{"formula": "Cs2Li5Sb2", "sg": "P-3m1", "xc": "r2SCAN+rVV10", "remark": "with most of the surface rearranged", "Wulff-averaged surface energy [J/m²]": 0.23, "Wulff area ratio A_{hkl}/A_total for the dominant form [%]": 40, "degree of flatness of the equilibrium particle shape": 1.44, "Wulff shape elongation": 1, "Wulff shape sphericity Ψ": 0.86, "E_form (5 nm NP) [eV/atom]": -0.519}
{"formula": "tetragonal KCaAs", "sg": "P4/nmm, no. 129", "xc": "r2SCAN meta-GGA", "Wulff-averaged surface energy [J/m²]": 0.37, "Wulff area ratio A_{hkl}/A_total for the dominant form [%]": 67, "degree of flatness of the equilibrium particle shape": 2.01, "Wulff shape elongation": 1, "Wulff shape sphericity Ψ": 0.83, "E_form (5 nm NP) [eV/atom]": -0.929}